First-principles data

CsCrSnS4 [No. 6] / r²SCAN+rVV10 / unit cell volume: 186.6 Å³ / number of formula units Z: 1
VSiW [No. 107] / SCAN+rVV10 / volume of the unit cell: 81.46 Å³ / number of atoms in the cell: 6
C2N2O6S2 [No. 15] / rVV10 / unit-cell volume: 621.3 Å³ / number of formula units Z: 4
Co4Rh [No. 87] / vdW-DF2 / volume of the unit cell: 125.7 Å³ / number of atoms in the cell: 10
LiCuO2 [No. 156] / r²SCAN+rVV10 / unit cell volume (4 atoms): 36.76 Å³
Pb2OSe [No. 115] / rev-vdW-DF2 / unit cell volume: 95.96 Å³ / number of atoms in the cell: 4
VFe6Ge [No. 123] / r²SCAN / cell volume V: 96.08 Å³ / number of atoms in the cell: 8 / volume per atom: 12.01 Å³
β-WB / r²SCAN / cell volume (8 atoms): 82.80 Å³ / volume per atom: 10.35 Å³
Sr2HfSnO6 [No. 83] / SevenNet-l3i5 (machine-learned potential) / unit cell volume: 138.7 Å³ / number of atoms in the cell: 10 / volume per atom: 13.87 Å³
Nb6SiTe [No. 200] / r²SCAN / volume of the conventional unit cell (Z = 1): 139.5 Å³
VWO5 [I4mm] / GGA-PBE / unit cell volume (14 atoms): 236.6 Å³
AgFe2O4 [No. 10] / r²SCAN+U / cell volume V (7 atoms): 95.06 Å³